HfZrTi2N2 (space group Amm2); PET-OMAD-S (machine-learned potential) (remark: without LO-TO splitting); highest phonon wavenumber at q = 0 (without LO–TO splitting): 594 1/cm